Calculated properties

| crystal | space group | case | method | result |
|---|---|---|---|---|
| AlCuHfS4 | Imma | 300 K | DFT-r2SCAN | lattice heat conductivity 3.8 W/m-K; isotopically pure κph 3.8 W/m-K; κL at 100 nm grain size 2.1 W/m-K; phonon thermal diffusivity 1.9 mm²/s; constant-volume heat capacity 1.97 MJ/(m³ K); anharmonic linewidth/frequency (heat-capacity-weighted, %) 3.4 |
| Mn2MoP12 | C2/c | 600 K | DFT-r2SCAN | κph ∥ a 14 W/m-K; κL,b 14 W/m-K; LTC along the c-axis 12 W/m-K |
| Al2SiTe | I-42d | at 300 K | r2SCAN+rVV10 | lattice heat conductivity 16 W/m-K; isotopically pure κph 17 W/m-K; κL at 100 nm grain size 6.0 W/m-K; phonon thermal diffusivity 12 mm²/s; constant-volume heat capacity 1.39 MJ/(m³ K); anharmonic linewidth/frequency (heat-capacity-weighted, %) 0.68 |
| Bi2HfNi4Sb2Zr2 | I-42m | 300 K | DFT-r2SCAN | κph ∥ a 6.3 W/m-K; κL,b 6.3 W/m-K; LTC along the c-axis 5.5 W/m-K |
| CuBeGaSe3 | Cm | at 300 K | DFT-r2SCAN | κph ∥ a 10 W/m-K; κL,b 12 W/m-K; LTC along the c-axis 9.3 W/m-K |
| CeFS | P4/nmm | 600 K | DFT-r2SCAN | lattice heat conductivity 2.3 W/m-K; isotopically pure κph 2.3 W/m-K; κL at 100 nm grain size 2.0 W/m-K; phonon thermal diffusivity 1.1 mm²/s; constant-volume heat capacity 2.19 MJ/(m³ K); anharmonic linewidth/frequency (heat-capacity-weighted, %) 5.1 |
| NaCaSiO3(OH) | P21 | at 300 K | DFT-r2SCAN | lattice heat conductivity 2.9 W/m-K; isotopically pure κph 2.9 W/m-K; κL at 100 nm grain size 2.4 W/m-K; phonon thermal diffusivity 1.2 mm²/s; constant-volume heat capacity 2.33 MJ/(m³ K) |
| AlS7VY3 | P63 | 300 K | DFT-r2SCAN | κph ∥ a 1.7 W/m-K; κL,b 1.7 W/m-K; LTC along the c-axis 3.1 W/m-K |
| Ga3PSe3 | Pmn21 | 300 K | DFT-r2SCAN | κph ∥ a 12 W/m-K; κL,b 4.3 W/m-K; LTC along the c-axis 5.6 W/m-K |
| AgCu2Se4V | P-42m | 600 K | DFT-r2SCAN | κph ∥ a 1.7 W/m-K; κL,b 1.7 W/m-K; LTC along the c-axis 1.1 W/m-K |
| Ni(VO)2(PO4)2 | P21/c | at 300 K | r2SCAN+U | κph ∥ a 5.8 W/m-K; κL,b 5.7 W/m-K; LTC along the c-axis 4.2 W/m-K |
| BiSbSr2Zn | Cmc21 | 300 K | r2SCAN+rVV10 | κph ∥ a 1.5 W/m-K; κL,b 0.83 W/m-K; LTC along the c-axis 1.1 W/m-K |
| SSe3Zr2 | Pmn21 | 600 K | r2SCAN+rVV10 | lattice heat conductivity 3.1 W/m-K; isotopically pure κph 3.1 W/m-K; κL at 100 nm grain size 2.2 W/m-K; phonon thermal diffusivity 1.9 mm²/s; constant-volume heat capacity 1.61 MJ/(m³ K); anharmonic linewidth/frequency (heat-capacity-weighted, %) 5.1 |
| MgSnTe2 | P3m1 | 300 K | r2SCAN+rVV10 | κph ∥ a 2.4 W/m-K; κL,b 2.4 W/m-K; LTC along the c-axis 1.4 W/m-K |
| MnMoSe4 | P-6m2 | 300 K | r2SCAN+rVV10 | lattice heat conductivity 28 W/m-K; isotopically pure κph 30 W/m-K; κL at 100 nm grain size 12 W/m-K; phonon thermal diffusivity 15 mm²/s; constant-volume heat capacity 1.85 MJ/(m³ K); anharmonic linewidth/frequency (heat-capacity-weighted, %) 0.48 |
| Ag2O8Sr5 | I4/mmm | 300 K | DFT-r2SCAN | κph ∥ a 4.3 W/m-K; κL,b 4.3 W/m-K; LTC along the c-axis 5.0 W/m-K |